Simulation summary

Compound; Space group; System; Functional; Remark; Result; observed
BaSi7N10; Pc, no. 7; point defect V_Si, on the 2a site, fractional coordinates 0.42, 0.03, 0.34; r²SCAN with HSE06 band edges; further charges may be stable; unpaired electrons (charge -4) 0.00; -
tin niobium oxide Sn2Nb5O12; P-1, no. 2; -; r2SCAN; -; "density 5.45 g/cm³; energy above competing phases 125 meV/atom; cohesive energy 6.28 eV/atom; states at Fermi level 0.10 per eV per atom"; -
Pm-3m TmAu(110) on Fm-3m TiN(100); -; -; r²SCAN+rVV10; -; "work of separation 1.81 J/m²; shortest distance across 2.33 Å; contact potential 0.735 eV"; -
α-ThSi2-type lanthanum digermanide; -; uniaxially strained by +1.5% along [001], zero transverse strain; r2SCAN; -; lowest optical phonon at the zone centre (negative if imaginary) 58.89 cm⁻¹; -
AgCa2GaS4; Pmn21; -; r2SCAN; -; "density 3.095 g/cm³; mean distance to the nearest neighbour 2.422 Å; lattice constant a 8.446 Å; lattice constant b 7.285 Å; lattice constant c 6.732 Å; mean distance from the Ca site to its 4 nearest neighbours 2.718 Å"; -
silicon(IV) oxide; P6_322, no. 182; -0.8% strain applied along the [0001] axis; HSE06; -; mean electron mass 0.58 electron masses; SiO2 (amorphous): electron mass = 0.5 m_e (film, tunnelling effective mass, thermally grown thin oxide, Fowler-Nordheim tunnelling)
amorphous La2O3; -; point defect Sc_La, site average, EF = 0 at the VBM, chemical potentials from bulk hcp Sc and dhcp La; r2SCAN; "the same calculation in HSE06 failed its lab check; a learned potential made the glass"; "formation energy (charge +1) -0.42 eV; formation energy (charge 0) -0.37 eV; formation energy (charge -1) 2.92 eV"; -
ordered Pd5AuSe0.5S0.5; I4/mmm, no. 139; +2% strain applied along the [001] axis; r2SCAN; -; "lattice constant a 5.600 Å; lattice constant c 14.33 Å; density 11.60 g/cm³; mean distance to the nearest neighbour 2.564 Å; shortest distance from Se to its first shell of neighbours 2.512 Å; longest distance from Se to its first shell of neighbours 2.512 Å"; -
MgAg2Bi intermetallic; P4/mmm, no. 123; -; r2SCAN; -; "field gradient Vzz (Bi) -34.7 ×10²¹ V/m²; field gradient's asymmetry (Bi) 0.00; quadrupole coupling size (Bi) 354 MHz; highest NQR line (Bi) 59.0 MHz"; -
MnAlTeO6; C2/c, no. 15; -; r²SCAN+U shifted to the HSE06 gap; -; "refractive index at 589 nm (at 24° from a) 2.24; refractive index at 589 nm (along b) 2.25; refractive index at 589 nm (at 23° from c) 2.33"; -
alpha-PbO2-type tin(IV) oxide; Pbcn, no. 60; +2.4% strain applied along the [001] axis; TASK; -; "onset of strong absorption (10 per μm) 4.933 eV; reflectance at 589 nm 9.405 %; refractive index at 589 nm 1.885; extinction coefficient at 589 nm 0.000; refractive index at 193 nm 2.101; extinction coefficient at 193 nm 0.341"; unstrained SnO2 (P42/mnm): refractive index = 2 (mean index)
TiTa2Rh3 intermetallic; Cmmm, no. 65; -; r2SCAN; -; "states at the Fermi level per eV per atom of its element (Ti 3d) 1.56; states at the Fermi level per eV per atom of its element (Ta 5d) 0.79; states at the Fermi level per eV per atom of its element (Rh 4d) 0.37"; -
palladium gallium arsenide Pd8Ga2As; C2/m, no. 12; -; r2SCAN; -; "shear modulus 32.7 GPa; Young's modulus 91.6 GPa; Poisson ratio 0.40; density 10.6 g/cm³; hydrostatic bulk modulus 150 GPa; universal anisotropy index 2.1"; -
CoPt intermetallic; C2/m, no. 12; -; r2SCAN; -; "log moment slope with log volume 0.32; hydrostatic bulk modulus 220 GPa"; -
CaMn4Si5O15; P-1, no. 2; -; r²SCAN+U; -; "elastic constant (C24) -6.7 GPa; elastic constant (C25) -4.1 GPa; elastic constant (C26) 4.7 GPa; elastic constant (C34) 10.9 GPa; elastic constant (C35) 8.1 GPa; elastic constant (C36) -3.8 GPa"; -
yttrium manganese tungsten oxide YMnW2O8; P-1, no. 2; -; r²SCAN+U shifted to the HSE06 gap; -; "calculated onset above band gap 0.61 eV; onset of direct absorption at 10 per μm 4.01 eV; direct absorption at 589 nm 1.3 per μm; efficiency of an ideal solar cell 0.5 μm thick by direct absorption 17.1 %"; -